Computed values

[hybrid DFT (HSE06)] Na3MnCr3S8 in R-3m: theoretical minimum direct energy gap = 1.40 eV
[hybrid DFT (HSE06)] Cu2ZnSiTeS3 in Cm: theoretical minimum direct energy gap = 1.90 eV
[r2SCAN+rVV10] La2I5 in P2_1/m: theoretical minimum direct energy gap = 0.64 eV, theoretical band-gap energy (incl. SOC) = 0.49 eV
[hybrid DFT (HSE06)] BiInGa2S6 in C2/c: theoretical minimum direct energy gap = 2.52 eV, theoretical band-gap energy (incl. SOC) = 2.06 eV, theoretical lowest direct bandgap including spin-orbit interaction = 2.25 eV
[hybrid DFT (HSE06)] Cu2TeI4 in I4/m: theoretical minimum direct energy gap = 2.10 eV, theoretical band-gap energy (incl. SOC) = 1.87 eV, theoretical lowest direct bandgap including spin-orbit interaction = 1.89 eV
[hybrid DFT (HSE06)] KCdIrCl6 in P312: theoretical minimum direct energy gap = 3.80 eV, theoretical band-gap energy (incl. SOC) = 3.62 eV, theoretical lowest direct bandgap including spin-orbit interaction = 3.62 eV
[hybrid DFT (HSE06)] RbIn2PuBr6 in P1: theoretical minimum direct energy gap = 2.85 eV
[hybrid DFT (HSE06)] Rb2TiHF7 in P2_1/m: theoretical minimum direct energy gap = 7.23 eV, theoretical band-gap energy (incl. SOC) = 7.22 eV